First-principles data

compound & space group & functional & result \\
\hline
Cd₃ZnSe₂S₂ & Pmm2 & PBE & cell volume 209.6 Å³; number of formula units Z 1 \\
CaNiIr & Imma & r2SCAN & cell volume 196.3 Å³; number of formula units Z 4 \\
Cs₂LiRhF₆ & P3̄m1 & PBEsol & cell volume 169.5 Å³; number of formula units Z 1; volume per atom 16.95 Å³ \\
YNi3Si3 & I4/mmm & r2SCAN & cell volume 380.0 Å³; number of formula units Z 4 \\
Ni₄MnRe₂As₄TeO₂₆ & P3 & r²SCAN+U+rVV10 & cell volume (38 atoms) 419.1 Å³ \\
RbLiO & P63/mmc & r2SCAN & cell volume (6 atoms) 91.80 Å³; volume per atom 15.30 Å³ \\
ZnAu2O4 & I41/a & r2SCAN & cell volume 334.9 Å³; number of formula units Z 4 \\
ordered PbZr₀.₅Ti₀.₅O₃ & Pmm2 & MACE-MPA-0+D3(BJ) (machine-learned potential) & cell volume 140.2 Å³; number of atoms in the cell 10; volume per atom 14.02 Å³ \\
V₄WFe & P4/mmm & r2SCAN & cell volume 80.58 Å³; number of formula units Z 1; volume per atom 13.43 Å³ \\
ordered CuBr₀.₅Cl₀.₅ & Cm & GFN1-xTB (tight binding) & cell volume (24 atoms) 542.4 Å³ \\
BaMgAsH & P3m1 & r2SCAN & cell volume 90.06 Å³; number of atoms in the cell 4; volume per atom 22.51 Å³ \\
RhPt₂Sn & P4/mmm & r²SCAN+rVV10 & cell volume 62.66 Å³; number of formula units Z 1 \\
DyFeC & P42/mmc & r2SCAN & cell volume (6 atoms) 94.98 Å³; volume per atom 15.83 Å³ \\
VNiSi & C2/m & r2SCAN & cell volume 145.5 Å³; number of atoms in the cell 12 \\
NbW₃Se₈ & Pmm2 & GFN1-xTB (tight binding) & cell volume (Z = 1) 221.7 Å³ \\
PdTa₂S₄Se₂ & Cm & PBE+D3(BJ) & cell volume 353.2 Å³; number of atoms in the cell 18 \\